Formula, Symmetry, Theory, Result
LuV2O6, No. 2, r²SCAN+U, volume of the conventional unit cell (18 atoms) 210.4 Å³
ThNi5, No. 191, MACE-MPA-0 (machine-learned potential), unit cell volume (6 atoms) 84.47 Å³
Y4HfZr3O14, R-3m, SevenNet-0+D3(BJ) (machine-learned potential), unit cell volume (hexagonal axes) 874.2 Å³; number of formula units Z 3
Al4PAs3, No. 38, LDA, unit-cell volume 348.5 Å³; number of formula units Z 2
Sn2GeSi2, No. 160, PW91, cell volume V (hexagonal axes) 828.7 Å³; number of atoms in the cell 30; volume per atom 27.62 Å³
Pb4Sn2Ta2O13, No. 20, r²SCAN, conventional cell volume (84 atoms) 1205 Å³
VMoN2, No. 187, r²SCAN, volume of the unit cell (4 atoms) 37.22 Å³; volume per atom 9.306 Å³
CsTiF3, No. 221, LDA, unit cell volume (5 atoms) 73.54 Å³
Li7Ni2Rh5B4, No. 38, r²SCAN, unit-cell volume 418.3 Å³; number of atoms in the cell 36
SmOI, No. 129, r²SCAN+rVV10, cell volume V 147.6 Å³; number of atoms in the cell 6
Zr2CN, No. 166, SevenNet-l3i5 (machine-learned potential), "conventional cell volume (hexagonal axes, 12 atoms) 152.9 Å³"
anti-Ruddlesden–Popper Ca4As2O, -, PBEsol, unit cell volume (14 atoms) 310.6 Å³
Sc2MoO6, No. 136, r²SCAN, cell volume V (Z = 2) 210.1 Å³
Au2Ag7InSn2, No. 38, PET-MAD-S 1.6 (machine-learned potential), conventional cell volume (24 atoms) 463.9 Å³
Ir2PtCu, No. 123, r²SCAN, volume of the conventional unit cell (4 atoms) 55.43 Å³
Ba2Fe3NiAs4, No. 2, r²SCAN, volume of the unit cell (Z = 2) 420.4 Å³